Simulation summary

With r²SCAN+rVV10, averaged at 300 K, we obtain for orthorhombic ZnIn2NF5 in Pmn2_1 a ⟨mh*⟩ of 3.64 m_e.
With r²SCAN+rVV10, without spin-orbit coupling, averaged at 300 K, over all directions, we obtain for monoclinic Mg2Sn2As3P in C2 a ⟨mh*⟩ of 0.49 m_e.
Calculations on ilmenite-type NaBiO3 with r²SCAN, averaged at 300 K, over all directions yield a ⟨mh*⟩ of 12.62 m_e.